Task: estimate the PBEsol result for Mg3AlB8 in P6/mmm.
Answer: unit-cell volume (Z = 1) 110.2 Å³

Q: What does r2SCAN give for φ-AgIn2 in #140?
A: The unit-cell volume (12 atoms) is 269.3 Å³ and the volume per atom is 22.45 Å³.

Q: What does r2SCAN+U give for lutetium copper gallium oxide (Lu2Cu3GaO6) in #193?
A: The unit-cell volume (24 atoms) is 319.0 Å³.

Task: estimate the r2SCAN result for Dy2Ho2Ir3 intermetallic in #166.
Answer: unit-cell volume (hexagonal axes) 460.9 Å³, number of formula units Z 3 and volume per atom 21.95 Å³